DFT results

## C₁₀H₆Se₂ (P1̄), in the C₁₀H₆S₂ lattice
HSE06+D3 results
CBM effective mass: 1.33 m0

## Sc₄O₄Se₃ (Amm2)
r2SCAN meta-GGA results
CBM effective mass: 0.19 m0

## Li₃Fr₂I₂Br₃ (C2/m)
r2SCAN+D3(BJ)-ATM results
CBM effective mass: 0.33 m0

## Mo₂VBaO₈ (P3̄m1)
r2SCAN+U results
CBM effective mass: 2.40 m0